First-principles data

SCAN run on α-samarium finished: volume of the unit cell (hexagonal axes, 9 atoms) = 296.6 Å³, volume per atom = 32.96 Å³
PBEsol run on D022 niobium trialuminide (space group I4/mmm) finished: volume of the unit cell = 125.3 Å³, number of formula units Z = 2
SevenNet-0 (machine-learned potential) run on Ba1 Co1 S4 Sn1 (space group I-4) finished: volume of the conventional unit cell (Z = 2) = 365.8 Å³, volume per atom = 26.13 Å³
r2SCAN run on Cd3 Pd4 (space group R-3) finished: volume of the unit cell (hexagonal axes) = 699.2 Å³, number of formula units Z = 6, volume per atom = 16.65 Å³
r2SCAN+U run on Ba1 Cu1 F8 Hg2 (space group P-1) finished: cell volume V = 183.4 Å³, number of atoms in the cell = 12
vdW-DF2 run on elpasolite K2NaCuF6 (remark: not the ground state) finished: unit cell volume (Z = 4) = 586.3 Å³
PBE run on B2 H14 N2 Zn2 (space group P1) finished: cell volume V = 243.4 Å³, number of atoms in the cell = 20
r2SCAN+U+rVV10 run on ferric molybdate (Fe2Mo3O12) (space group Pbcn) finished: cell volume = 1093 Å³, number of formula units Z = 4